First-principles data

According to PBE force theorem, Monte Carlo, Co3NiPtCu (space group C2) (transition: Curie) has a force-theorem Curie point of 1012 K.
According to PBE force theorem, Monte Carlo, AgRhF6 (space group P-1) (transition: Curie) has a force-theorem Curie point of 71 K.
According to PBE force theorem, Monte Carlo, Y2Co15Cu2 (space group R-3m) (transition: Curie) has a force-theorem Curie point of 1056 K.
According to PBE force theorem, Monte Carlo, Mn2Co13Be3Si2 (space group I4/mmm) (transition: Curie) has a force-theorem Curie point of 974 K.